Computed values

* K₃LaTb₂Se₆ (space group C2/m, No. 12): r²SCAN+rVV10 ΔE_f -2.07 eV atom⁻¹
* Mg₄Au₄Al₃Ga (space group P4̄3m, No. 215): r²SCAN+rVV10 (remark: doubtful: it includes the strain energy of another functional's geometry) ΔE_f -0.44 eV atom⁻¹
* LaZrAg₂Sb₂ (space group P3̄m1, No. 164): DFT (r2SCAN) ΔE_f -0.54 eV atom⁻¹
* Ga₄Se₃S (space group Cm, No. 8), 44% unlike-species pairs, Cm ordering: PET-OMat-S+D3(BJ) (machine-learned potential) ΔE_f -0.59 eV atom⁻¹